r²SCAN gives SmPd₂Al₃ [No. 191] a root mean square Fermi speed of 0.72 ×10⁶ m/s, a coupling weighted logarithmic mean phonon energy of 16 meV, a coupling weighted root mean square phonon energy of 20 meV, a lambda times mean square phonon energy of 170 meV², a phonon energy below which half of lambda lies of 14 meV and a highest phonon energy of 55 meV.